Q: What does r2SCAN+D3(BJ) give for SnTi<sub>2</sub>S<sub>2</sub>Se<sub>4</sub> (space group C2)?
A: The unit cell volume is 408.6 Å³ and the number of formula units Z is 2.

Q: What does rVV10 give for HfTeH<sub>2</sub> (space group R-3m)?
A: The unit cell volume (hexagonal axes, 24 atoms) is 360.6 Å³.

Q: What does r2SCAN+rVV10 give for Pd3S2 (space group R32)?
A: The unit-cell volume (hexagonal axes, 15 atoms) is 253.8 Å³.

Task: estimate the PET-OMAD-S (machine-learned potential) result for RhZn2Ga (space group P21/m).
Answer: volume of the conventional unit cell 110.0 Å³ and number of atoms in the cell 8

Task: estimate the PET-MAD-S 1.6 (machine-learned potential) result for SrMgCu<sub>2</sub>Ga<sub>2</sub> (space group P-3m1).
Answer: cell volume V 116.2 Å³, number of formula units Z 1 and volume per atom 19.36 Å³

Q: What does r2SCAN+rVV10 give for KGa<sub>2</sub>AsS<sub>2</sub> (space group P-4m2)?
A: The cell volume V is 137.1 Å³ and the number of atoms in the cell is 6.

Q: What does r2SCAN meta-GGA give for rocksalt YbS?
A: The unit cell volume is 171.7 Å³, the number of formula units Z is 4 and the volume per atom is 21.46 Å³.

Q: What does DFT (PBE) give for Ni<sub>7</sub>Zn<sub>3</sub>Ga<sub>4</sub> (space group R3)?
A: The conventional cell volume (hexagonal axes) is 521.2 Å³ and the number of formula units Z is 3.

Task: estimate the DFT (PBE) result for ZnS (space group P6422).
Answer: cell volume V (Z = 3) 109.6 Å³

Task: estimate the r2SCAN meta-GGA result for LiSrZrNbO<sub>6</sub> (space group F-43m).
Answer: unit cell volume 530.7 Å³ and number of atoms in the cell 40

Task: estimate the r2SCAN+U result for Ni<sub>19</sub>FeO<sub>20</sub> (space group C2/m).
Answer: unit cell volume 1472 Å³, number of atoms in the cell 160 and volume per atom 9.200 Å³

Q: What does r2SCAN meta-GGA give for CsAuCaTe<sub>2</sub> (space group Cmme)?
A: The unit-cell volume is 805.7 Å³ and the number of formula units Z is 4.

Q: What does DFT (PBE) give for Ge5SiN8 (space group Pm)?
A: The volume of the unit cell is 172.6 Å³ and the number of atoms in the cell is 14.

Q: What does mBEEF give for CeC2 (space group I4/mmm)?
A: The unit cell volume (Z = 2) is 89.25 Å³.

Task: estimate the PBE+D3(BJ) result for Ag<sub>4</sub>ClI<sub>3</sub> (space group P3m1).
Answer: unit-cell volume 234.7 Å³ and number of atoms in the cell 8

Task: estimate the B3LYP result for InVO4 (space group Cmcm).
Answer: cell volume 337.2 Å³ and number of atoms in the cell 24

Q: What does rev-vdW-DF2 give for WMoSTe<sub>3</sub> (space group P3m1)?
A: The volume of the conventional unit cell is 139.7 Å³, the number of formula units Z is 1 and the volume per atom is 23.28 Å³.

Q: What does r2SCAN meta-GGA give for TiRuRhIn (space group R-3m)?
A: The unit cell volume (hexagonal axes, 24 atoms) is 368.9 Å³.

Task: estimate the r2SCAN meta-GGA result for Y<sub>16</sub>Si<sub>31</sub>P (space group Fmm2).
Answer: unit cell volume (Z = 4) 3711 Å³

Task: estimate the r2SCAN+U result for Ra<sub>2</sub>CrPaO<sub>6</sub> (space group Fm-3m).
Answer: unit cell volume 604.8 Å³, number of formula units Z 4 and volume per atom 15.12 Å³

Q: What does LAK give for L12 TmPt<sub>3</sub>?
A: The unit-cell volume (4 atoms) is 69.88 Å³ and the volume per atom is 17.47 Å³.

Task: estimate the HSE12s result for SrCaPI (space group R3m).
Answer: unit cell volume (hexagonal axes) 387.4 Å³ and number of formula units Z 3

Task: estimate the r2SCAN meta-GGA result for Er<sub>3</sub>Ni<sub>4</sub>Ge<sub>4</sub> (space group Immm).
Answer: unit cell volume 356.6 Å³ and number of atoms in the cell 22

Q: What does MACE-MPA-0 (machine-learned potential) give for GaAl<sub>2</sub>Sb<sub>3</sub> (space group Imm2)?
A: The unit-cell volume is 358.6 Å³, the number of atoms in the cell is 12 and the volume per atom is 29.88 Å³.

Q: What does HSE06 hybrid DFT give for KLiMoO<sub>4</sub> (space group I-4)?
A: The unit cell volume is 268.8 Å³, the number of formula units Z is 2 and the volume per atom is 19.20 Å³.

Task: estimate the r2SCAN meta-GGA result for Nb2AlGa (space group C2/c).
Answer: unit cell volume 267.0 Å³, number of formula units Z 4 and volume per atom 16.69 Å³

Task: estimate the DFT (PBE) result for zincblende BP (space group F-43m).
Answer: unit cell volume 93.98 Å³ and number of atoms in the cell 8

Task: estimate the DFT (PBE) result for BaSrZrMnO6 (space group Pmmm) (remark: not the ground state).
Answer: conventional cell volume 131.8 Å³ and number of atoms in the cell 10

Q: What does PET-OMat-S (machine-learned potential) give for MgYAu2Ga2 (space group P-3m1)?
A: The volume of the unit cell is 118.0 Å³ and the number of atoms in the cell is 6.

Task: estimate the r2SCAN meta-GGA result for ZrZn<sub>3</sub> (space group I4/mmm).
Answer: conventional cell volume 260.3 Å³, number of atoms in the cell 16 and volume per atom 16.27 Å³

Task: estimate the PET-OMat-S (machine-learned potential) result for TaNb3N4 (space group Pmm2).
Answer: conventional cell volume 88.57 Å³ and number of formula units Z 1

Q: What does r2SCAN+U give for CsK2CrO4 (space group I-42m)?
A: The volume of the unit cell (Z = 2) is 315.5 Å³.